Calculated properties

Q: What does r2SCAN meta-GGA give for Sc8PtZn2 intermetallic (space group No. 12)?
A: The elastic constant (C44) is 50.5 GPa, the elastic constant (C55) is 8.3 GPa, the elastic constant (C66) is 45.5 GPa, the elastic constant (C15) is -6.6 GPa, the elastic constant (C25) is 0.4 GPa and the elastic constant (C35) is -0.5 GPa.